DFT results

| Compound | Space group | Method | Volume of the unit cell [Å³] | Number of formula units Z |
|---|---|---|---|---|
| PtFe5 | Cmmm | GGA-PBE | 151.3 | 2 |
| Au3Ga3SSe5 | Cm | r2SCAN+D3(BJ) | 586.6 | 2 |